First-principles data

cubic gadolinium telluride (Gd3Te4) (space group No. 220), H_i
functional: r2SCAN
volume change on inserting one H atom: -4.9 Å^3
change in the cell's net magnetic moment due to a single hydrogen interstitial: 1.02 Bohr magnetons